Simulation summary

With PBEsol+DMFT, we obtain for MoNiAg2Al6 in No. 38 (-1% uniaxial strain along [100]) a Sommerfeld coefficient γ of 6.62 mJ/(mol K²). Calculations on YPb2 in No. 63 with r²SCAN yield a hull distance of 0.0 meV atom⁻¹, a crystal binding energy relative to isolated atoms of 3.76 eV per atom, an electronic DOS g(E_F) of 0.45 per eV per atom, a γ_band of 3.21 mJ/(mol K²), a calculated density of 9.77 g/cm3 and a ΔH_f (incl. SOC) of -0.537 eV per atom. Experiment gives YPb2 (phase not stated) a formation enthalpy of -111.7 kJ/mol (direct isoperibol calorimetry). Calculations on TiCoIrGe in I-4m2 with r²SCAN yield a hull distance of 89 meV atom⁻¹, a crystal binding energy relative to isolated atoms of 5.63 eV per atom, an electronic DOS g(E_F) of 0.15 per eV per atom, a γ_band of 1.40 mJ/(mol K²), a calculated density of 11.61 g/cm3 and a ΔH_f (incl. SOC) of -0.524 eV per atom. With r2SCAN+rVV10, we obtain for In20Ge21P12Se47 glass (at.%) (remark: a learned potential made the glass) a phonon entropy at room temperature of 4.74 k_B per atom and an E_ZPE of 28.0 meV atom⁻¹.